Within hybrid DFT (HSE06), cubic MnSTe [F-43m, No. 216] is found to have a volume of the unit cell (48 atoms) of 893.9 Å³ and a volume per atom of 18.62 Å³. Within rev-vdW-DF2, θ-tantalum(III) nitride is found to have a volume of the unit cell of 21.49 Å³ and a number of formula units Z of 1. Within DFT (r2SCAN), rhombohedral RaSrSeTe [R3m, No. 160] is found to have a volume of the unit cell (hexagonal axes, 12 atoms) of 466.0 Å³ and a volume per atom of 38.83 Å³. Within hybrid DFT (HSE06), LiAuH2 [R-3m] is found to have a cell volume V (hexagonal axes) of 129.8 Å³ and a number of atoms in the cell of 12. Within CHGNet 0.3.0 (machine-learned potential), monoclinic CrTiCN [Cm, No. 8] is found to have a unit-cell volume of 73.44 Å³ and a number of atoms in the cell of 8. tetragonal TaNi4Al5 [P4/mmm, No. 123] was studied in DFT-PBEsol, where its volume of the conventional unit cell equals 126.2 Å³ and its number of formula units Z equals 1. Pb2NbTiO6 [P4/mmm] was studied in DFT (LDA), where its unit cell volume (10 atoms) equals 123.6 Å³. cubic strontium difluoride [Fm-3m, No. 225] was studied in AM05, where its unit cell volume (Z = 4) equals 195.7 Å³ and its volume per atom equals 16.31 Å³. CsLiTlSb [R3m] was studied in r²SCAN+rVV10, where its unit cell volume (hexagonal axes, 12 atoms) equals 423.0 Å³. Within DFT (r2SCAN), trigonal SrGe4O9 [P321, No. 150] is found to have a cell volume V (42 atoms) of 534.7 Å³. Within rVV10, trigonal HfVI6 [P-31m, No. 162] (remark: not the ground state) is found to have a cell volume V of 297.0 Å³ and a number of atoms in the cell of 8. tetragonal LuPt2Cd [I4/mmm, No. 139] was studied in DFT (r2SCAN), where its volume of the conventional unit cell equals 144.2 Å³ and its number of atoms in the cell equals 8. Within DFT (r2SCAN), hexagonal scandium monoarsenide [P6_3/mmc, No. 194] is found to have a cell volume V (Z = 4) of 166.9 Å³ and a volume per atom of 20.86 Å³. HfTi2VO8 [Pmmm] was studied in DFT-PBE, where its volume of the unit cell (Z = 1) equals 133.1 Å³. Within rVV10, Hg2SnSiP4 [Aem2] is found to have a cell volume of 784.5 Å³, a number of formula units Z of 4 and a volume per atom of 24.52 Å³. Within DFT (LDA), tetragonal ScAl3As4S16 [I-4, No. 82] is found to have a unit cell volume of 1072 Å³ and a number of formula units Z of 2. Within DFT-PBEsol, rhombohedral Ti2Pd2Sn [R-3m, No. 166] is found to have a unit-cell volume (hexagonal axes, 15 atoms) of 242.9 Å³. Within MACE-MPA-0 (machine-learned potential), Pt2Pd3Cu [P4/mmm] is found to have a cell volume V (Z = 1) of 89.39 Å³. InAlSb2 [P-4m2] was studied in DFT (LDA), where its unit cell volume equals 123.6 Å³ and its number of formula units Z equals 1. cryolite-type K3DyF6 was studied in DFT (r2SCAN), where its unit-cell volume (20 atoms) equals 369.6 Å³ and its volume per atom equals 18.48 Å³. Within DFT (r2SCAN), NpBi [Fm-3m] is found to have a unit cell volume (Z = 4) of 273.9 Å³ and a volume per atom of 34.24 Å³. Within DFT-PBE, hexagonal close-packed vanadium metal is found to have a cell volume of 27.69 Å³ and a number of atoms in the cell of 2. Within PBE+U, t-zirconium(IV) oxide is found to have a unit-cell volume of 69.30 Å³ and a number of atoms in the cell of 6. rhombohedral Pt6Al5In3Si [R3, No. 146] was studied in AM05, where its unit cell volume (hexagonal axes, 45 atoms) equals 770.6 Å³.